rhombohedral Y$_7$RuBr$_{12}$ [R$\bar{3}$] / r2SCAN+rVV10 / volume magnetization μ$_{0M}$: 0.019 T / spin polarisation at the Fermi level: -97 %
monoclinic MnTi(PO$_4$)$_2$ [P2$_1$/m] / r2SCAN+U / electron DOS effective mass: 16 m_0 / effective DOS N$_c$ (T = 300 K): 1.6e+21 cm⁻³ / energy of the next same-spin conduction band above the lowest conduction band: 0.00 eV / DOS effective mass m*$_{DOS}$ (holes): 17 m_0 / effective density of states in the valence band at 300 K: 1.7e+21 cm⁻³ / ΔE to next VB (same spin): 0.07 eV
monoclinic Y$_2$Ta$_2$C$_3$ [C2/m] / DFT-r2SCAN / minimum Ta–C interatomic distance: 2.12 Å / minimum Y–C interatomic distance: 2.50 Å
3C-SiC [F$\bar{4}$3m], zirconium diffusing interstitially, net charge +4 / DFT-HSE06 (remark: In r2SCAN a form with the displaced host atom further from the guest, or the host further rearranged, lies up to 0.5 eV below the lowest compact form) / three-dimensional migration energy: 2.84 eV
rhombohedral Ti$_2$Ni$_2$SnSb [R3m] / DFT-r2SCAN (remark: metallic, and in good metals electrons carry most of the heat) / B/G: 1.87 / longitudinal speed of sound: 5.68 km s⁻¹ / transverse sound velocity: 3.17 km s⁻¹ / Debye velocity: 3.53 km s⁻¹ / Debye temperature: 407 K / minimum phonon thermal conductivity: 1.0 W/mK
tetragonal AgCuAsO$_4$ [I$\bar{4}$], $\mathrm{Li_{i}}^{0}$, supercell of 28 atoms / PBEsol+DMFT / largest long-lived d-shell local moment in the paramagnetic state: 0.004 Bohr magnetons / largest instantaneous d-shell magnetic moment: 0.220 Bohr magnetons
alpha-SnO, ($\mathrm{V_{Sn}}$ + $\mathrm{V_{Sn}}$) complex / DFT-r2SCAN (remark: v_Sn–v_Sn(-4) may not be converged) / ΔE relative to the closest pair (lowest found, q = -4, d = 4.94 Å): 0.05 eV
monoclinic VWMo [Cm] / DFT-r2SCAN / width of the energy range where the principal components of Re ε differ in sign: 0.00 eV / mean imaginary dielectric constant ε₂ due to interband transitions at wavelengths of 800 to 2500 nm: 42
diamond-cubic Ge [Fd-3m] / optB88-vdW / isotropic modulus of rigidity: 45.1 GPa / polycrystalline Young's modulus E: 108 GPa / orientation-averaged Poisson's ratio: 0.197 / elastic constant C$_{11}$: 103 GPa / elastic constant C$_{12}$: 37.3 GPa / elastic constant C$_{13}$: 37.3 GPa; vs measured: shear modulus 53 GPa, Young's modulus 133 GPa (single crystal, 298 K, whisker, along its axis), Poisson's ratio 0.278 (diamond cubic, 125 to 375 K), C11 129 GPa (diamond), C12 48 GPa (cubic, single crystal, 298 K)
monoclinic NbV$_3$O$_8$ [Cm] / r2SCAN+U / m$_e$* at 26° from c: 9.1 m_0 / electron effective mass m* along a direction tilted 26° from the reciprocal axis a*: 18 m_0
monoclinic Ba$_2$GeTe$_2$S$_2$ [P2$_1$/m] / r2SCAN with spin–orbit coupling (remark: The undoped crystal's own electrons and holes change the coefficient by 10 μV/K or more up to 10¹⁸ per cm³ at 900 K, and the second set's often at heavier doping and lower temperature too. Those values hang on the gap, and on giving electrons and holes the same relaxation time. r2SCAN usually makes a gap too narrow. HSE06 gives these bands a gap of 1.49 eV) / intrinsic Seebeck coefficient at 600 K: -155 μV K⁻¹ / intrinsic Seebeck coefficient at 900 K: -172 μV K⁻¹
tetragonal YNi$_2$Si$_2$ [I4/mmm], -1% isotropic strain within the (110) plane / DFT-PBEsol / lowest Γ-point phonon frequency excluding acoustic modes (imaginary reported as negative): 130.4 cm-1
WSb2O6 [P-1], Nb on W's site, site 2i at 0.27 0.77 -0.0 / r2SCAN with HSE06 band edges (remark: further charges may be stable) / unpaired-electron count n$_{unp}$ at a net charge of 0: 1 / unpaired-electron count n$_{unp}$ at a net charge of -1: 0.00
tetragonal PuIr$_2$Si$_2$ [P4/nmm] / DFT-HSE06 (remark: not the ground state) / total magnetic moment per atom: 1.01 μB/atom
monoclinic C$_{14}$H$_{10}$F$_2$N$_2$ [P2$_1$/c] / r2SCAN+rVV10 / electron effective mass along b: 4.5 m_0 / conduction-band effective mass along c: 6.0 m_0 / electron effective mass m$_e$* along the a direction: 48 m_0
monoclinic C$_{15}$H$_9$NO$_3$ [P2$_1$] / r2SCAN+rVV10 / effective mass of electrons: 2.20 m_0